Calculated properties

MoW3 (P4_2/mmc, tetragonal) by DFT-PBEsol -> unit-cell volume (8 atoms) 126.9 Å³, volume per atom 15.86 Å³
Li3ClIBr (Cc, monoclinic) by DFT (LDA) -> unit-cell volume 572.9 Å³, number of atoms in the cell 24, volume per atom 23.87 Å³
InCu2Se2S (Cc, monoclinic) by DFT-PBEsol -> unit-cell volume (Z = 4) 511.8 Å³
La3BaSe4 (Cmmm, orthorhombic) by r²SCAN+rVV10 -> unit-cell volume 474.7 Å³, number of formula units Z 2
GaLiF4 (P3, trigonal) by DFT-r2SCAN -> unit-cell volume 185.9 Å³, number of atoms in the cell 18, volume per atom 10.33 Å³
NbMg2As3 (Cmc2_1, orthorhombic) by DFT-PBEsol -> unit-cell volume 553.9 Å³, number of atoms in the cell 24
GaRhLi2 (F-43m, cubic) by DFT-PBEsol -> unit-cell volume 206.9 Å³, number of formula units Z 4
Al3Cu3Rh2 (P-6m2, hexagonal) by DFT-PBE -> unit-cell volume 117.0 Å³, number of atoms in the cell 8
GaIr2Sr2Ge (P4mm, tetragonal) by DFT (LDA) -> unit-cell volume (Z = 1) 130.4 Å³, volume per atom 21.74 Å³
A15 AuZr3 by DFT-PBEsol -> unit-cell volume 161.7 Å³, number of formula units Z 2
AlZr2Si3 (Amm2, orthorhombic) by DFT-r2SCAN -> unit-cell volume 205.1 Å³, number of atoms in the cell 12
AuTeSe (P2/c, monoclinic) by r²SCAN+rVV10 -> unit-cell volume (12 atoms) 297.2 Å³
GeSiCSn (Pmm2, orthorhombic) by DFT-PBE -> unit-cell volume 73.83 Å³, number of atoms in the cell 4
ZrBi2O5 (P2, monoclinic) by r²SCAN+rVV10 -> unit-cell volume (Z = 8) 972.2 Å³
Sc3Pt2Ga3 (P-62m) by r²SCAN+SOC -> unit-cell volume (8 atoms) 145.4 Å³
AgCdCr2V2Se8 (Imm2) by r²SCAN+rVV10 -> unit-cell volume 612.6 Å³, number of formula units Z 2